crystal	symmetry	functional	result
half-Heusler ZrCoAs	-	PET-OMat-S (machine-learned potential)	mean atomic volume 16.6 Å³/atom
KCu3S2	R-3m	DFT-PBE	E_f -0.51 eV per atom